VMoP2Cl2 [P-6m2, #187] / LAK (remark: doubtful: it includes the strain energy of another functional's geometry) / formation energy from the elements -0.14 eV/atom
AcAgPo2 [P21/c] / r2SCAN / calculated density 9.03 g/cc / E_compound − E_competing phases 42 meV/atom / E_coh 3.70 eV/atom